Computed values

Within DFT (r2SCAN), Mo₅Pt₃ [Cmmm] is found to have an interband ε_2 at 3 eV of 25 and an interband ε_2 at 5 eV of 11.
Within r2SCAN+rVV10, YbPb₂P₂ [R-3m] is found to have an interband ε_2 at 0.5 eV of 14, an interband ε_2 at 0.75 eV of 26, an interband ε_2 at 1 eV of 14, an interband ε_2 at 1.25 eV of 5.1, an interband ε_2 at 1.5 eV of 5.6 and an interband ε_2 at 2 eV of 11.
Within DFT (r2SCAN), ZnAl₁₄Si [Amm2] is found to have an interband ε_2 at 3 eV of 6.6 and an interband ε_2 at 5 eV of 1.3.
Within DFT (r2SCAN), Pt2RhSn [P4/mmm] is found to have an interband ε_2 at 0.5 eV of 15, an interband ε_2 at 0.75 eV of 22, an interband ε_2 at 1 eV of 31, an interband ε_2 at 1.25 eV of 37, an interband ε_2 at 1.5 eV of 49 and an interband ε_2 at 2 eV of 36.
Within DFT (r2SCAN), Y₂Ni₃AgSi₄ [P-4m2] is found to have an interband ε_2 at 0.5 eV of 34, an interband ε_2 at 0.75 eV of 28, an interband ε_2 at 1 eV of 24, an interband ε_2 at 1.25 eV of 23, an interband ε_2 at 1.5 eV of 17 and an interband ε_2 at 2 eV of 12.
Within DFT (r2SCAN), Sc2HfGa6 [P6/mmm] is found to have an interband ε_2 at 3 eV of 21 and an interband ε_2 at 5 eV of 12.
Within DFT (r2SCAN), Pd6Al [R-3m] is found to have an interband ε_2 at 3 eV of 10 and an interband ε_2 at 5 eV of 5.4.
Within DFT (r2SCAN), La2InGa3 [Fmmm] is found to have an interband ε_2 at 3 eV of 14 and an interband ε_2 at 5 eV of 8.8.